We ran DFT (r2SCAN) on PdZnZr₂ (P4/mmm, no. 123) (remark: doubtful) and found that its ab-plane unscreened plasma frequency is 4.315 eV.